DFT results

| Compound | Symmetry | Method | Volume of the unit cell [Å³] | Number of formula units Z | Volume per atom [Å³] |
|---|---|---|---|---|---|
| W8HfRhLu14O48 | P2, #3 | r²SCAN | 851.0 | 1 | 11.82 |